When Ti2RhGa [P4/mmm] is calculated with r2SCAN meta-GGA, the slope of ln(magnetic moment) vs. ln(volume) is 1.87 and the bulk modulus under hydrostatic loading is 152 GPa.
We ran r2SCAN meta-GGA on trigonal Y2ScN3 [P-3m1] and found that its Y RMS displacement per axis at 0 K is 0.033 angstrom, its Sc RMS displacement per axis at 0 K is 0.043 angstrom and its N RMS displacement per axis at 0 K is 0.055 angstrom.
When P-4m2 AlGaAs2(100) [zincblende (110)] on I-42d ZnGeAs2(110) is calculated with r²SCAN+rVV10 (remark: not checked against measurements), the valence band lineup (film measured from the substrate) is -0.36 eV and the conduction band lineup (film measured from the substrate) is 0.42 eV.
When G-phase Mg6Ni16Ge7 is calculated with r2SCAN meta-GGA, the ΔE_f is -0.36 eV per atom.
We ran r²SCAN with HSE06 band edges on a Si interstitial (Si_i) in orthorhombic BaSiN2 [Cmce] (at the chemical potential limit most favorable to the defect) (remark: further charges may be stable) and found that its E_form (E_F at midgap) is 6.07 eV.
We ran r²SCAN+rVV10 with HSE06 band edges on a fcc Pt(100) contact to tetragonal CaHI(001) (remark: this method failed a lab check: a barrier's change between two metals on one substrate) and found that its E_c − E_F at the interface is 1.47 eV and its E_F − E_v at the interface is 2.45 eV.
When OsAl2 [I4/mmm] is calculated with PET-OMATPES (a learned potential that was trained on r²SCAN), at its own relaxed structure and not DFT's, the V/N is 13.8 Å³/atom.
We ran r²SCAN + SOC on half-Heusler LiInGe (remark: The undoped crystal's own electrons and holes change the coefficient by 10 μV/K or more up to 10¹⁸ per cm³ at 300 K, up to 10¹⁹ at 600 K and up to 10²⁰ at 900 K, and the second set's often at heavier doping and lower temperature too. Those values, of which some even have their sign reversed, hang on the gap, and on giving electrons and holes the same relaxation time. r2SCAN can close a real gap) and found that its intrinsic Seebeck coefficient at 300 K with DOS scattering is -59 μV K⁻¹, its intrinsic Seebeck coefficient at 600 K with DOS scattering is -58 μV K⁻¹ and its intrinsic Seebeck coefficient at 900 K with DOS scattering is -51 μV K⁻¹.
We ran r2SCAN meta-GGA on a (001)-oriented orthorhombic Au2InSn surface [Pmmn] (terminated by Sn over 2 Au) and found that its direction-averaged surface stress (tensile positive) is 0.5 N/m.
We ran DFT (PBEsol) on a (110)-oriented monoclinic SrGaTaO5 surface [C2/c] (10.4 Å thick layer) and found that its surface ionization potential is 5.93 eV.
When orthorhombic CaTaO2N (calcium tantalum oxynitride) [Pmc21] is calculated with r2SCAN meta-GGA, the B/G is 1.60, the compressional wave velocity is 6.55 km s⁻¹, the speed of sound (transverse waves) is 3.83 km s⁻¹, the mean sound velocity v_m is 4.25 km s⁻¹, the T_Debye is 548 K and the κ_min is 1.5 W m⁻¹ K⁻¹.
We ran r2SCAN meta-GGA on a (110)-oriented orthorhombic Gd2ZrO5 surface [Pnma] and found that its specific surface energy is 1.03 J/m2.
When hexagonal ScIr3B3 [P63/m] is calculated with r2SCAN meta-GGA, the compression modulus is 184 GPa.
When a (100)-oriented tetragonal ZnBe4Te5 surface [I-4m2] is calculated with r²SCAN+rVV10, the specific surface energy is 0.54 J/m2.
When cubic Pd3Sn(100) deposited on hexagonal AuSn(10-10) is calculated with r²SCAN+rVV10, the work of separation is 2.59 J/m2, the minimum interfacial distance is 2.56 angstrom and the Φ(film) − Φ(substrate) is 0.659 eV.
We ran r²SCAN+rVV10 and r²SCAN on monoclinic NH4NaPO3F·H2O [Pc] and found that its single-crystal elastic constant C11 is 55.3 GPa, its single-crystal elastic constant C12 is 27.5 GPa, its single-crystal elastic constant C13 is 26.1 GPa, its single-crystal elastic constant C22 is 54.5 GPa, its single-crystal elastic constant C23 is 20.5 GPa and its single-crystal elastic constant C33 is 68.6 GPa.
When triclinic C14H18Cl2N6O6 [P-1] is calculated with r²SCAN+rVV10, the occupation n_2p per C atom is 2.4, the occupied C 2p band centre relative to the VBM is -5.80 eV, the occupation n_1s per H atom is 0.6, the occupied H 1s band centre relative to the VBM is -6.15 eV, the occupation n_2p per O atom is 4.4 and the occupied O 2p band centre relative to the VBM is -4.56 eV.
When a Hg vacancy defect (VHg) in rhombohedral ordered Mg0.5Hg0.5O [R-3m] is calculated with r²SCAN with HSE06 band edges, the 0–0 transition energy for hole capture starting from charge state 0 is 1.81 eV.
When a random alloy of Ba2.25Sr0.75GeO [Pnma] is calculated with r²SCAN+rVV10, the mixing energy per atom (ΔE_mix) is 12.7 meV per atom, the ΔH_mix/[x(1 − x)] is 0.112 eV per shared site, the theoretical density is 5.27 g cm⁻³ and the excess volume relative to Vegard's law is 0.2 %.
We ran MACE-MPA-0 (machine-learned potential) on NiAs-type titanium monosulphide and found that its lowest zone-center optical phonon frequency (negative if imaginary) is 199.2 1/cm.
We ran GW (G₀W₀@r²SCAN) on orthorhombic MgNiSnO4 [Imma] and found that its spectral weight of the quasiparticle peak at the VBM is 0.73 and its quasiparticle renormalization factor Z at the CBM is 0.83.
When tetragonal Sc5Pd4Ag [P4/mmm] is calculated with r2SCAN meta-GGA, the shear modulus of elasticity is 37.4 GPa, the Young's modulus (Y) is 101 GPa, the Poisson's ratio ν is 0.35, the theoretical density is 6.90 g cm⁻³, the bulk modulus under hydrostatic loading is 113 GPa and the universal anisotropy index (5G_V/G_R + K_V/K_R − 6) is 0.16.
When tetragonal CaLaPd5Sn2 [P4/mmm] is calculated with r2SCAN meta-GGA, the resistivity–mean free path product along the worst axis is 25.3 ×10⁻¹⁶ Ω m².
When InF3 (R-3c) is measured, the formation enthalpy is -3.081 eV/atom. We ran HSE06 hybrid DFT on rhombohedral InF3 (indium trifluoride) [R-3c] and found that its ΔE_f is -2.66 eV per atom.
We ran r2SCAN meta-GGA on monoclinic Ca2Pd9As3 [C2/c] and found that its average Bader volume per Ca atom is 12.7 Å3, its average Bader volume per Pd atom is 17.9 Å3 and its average Bader volume per As atom is 16.3 Å3.
When triclinic C18H19NO [P-1] is calculated with r²SCAN+rVV10, the electron effective mass is 2.70 mₑ.
We ran r²SCAN+rVV10 on C10H9Cl2NO3 [P-1] and found that its calculated smallest direct gap is 2.31 eV.
When C10H9NO4 [P-1] is calculated with HSE06 hybrid DFT, the calculated smallest direct gap is 3.23 eV and the calculated E_g^SOC is 3.15 eV.
When V vacancy in AlVO4 [P-1] (site 2i at 0.0 0.5 0.76) is calculated with HSE06 hybrid DFT (remark: further charges may be stable), the (2-/3-) CTL above the VBM is 3.79 eV and the (2-/3-) CTL below the CBM is 0.93 eV.
We ran r²SCAN+rVV10 on Ba2OSe [Pnma] and found that its specific heat at constant volume at 298 K is 0.256 kJ/(kg K).
We ran r2SCAN meta-GGA on triclinic BaAl2(P2O7)2 [P-1] and found that its splitting of the top two valence bands is 0.00 eV.
We ran r2SCAN meta-GGA on orthorhombic Y4InS2 [Cmcm] and found that its ΔE_f is -1.53 eV per atom.